Computed values

1. face-centered cubic aluminum: revTPSS conventional cell volume 64.32 Å³, number of atoms in the cell 4
2. rhombohedral GaAlAsBi (R3m): LDA unit cell volume (hexagonal axes) 317.0 Å³, number of formula units Z 3, volume per atom 26.42 Å³